* SnS [P-6m2]: DFT-PBE unit cell volume 49.84 Å³, number of formula units Z 1, volume per atom 24.92 Å³
* Ba₂YGaO₅ [P2₁/c]: DFT (r2SCAN) unit cell volume 594.7 Å³, number of atoms in the cell 36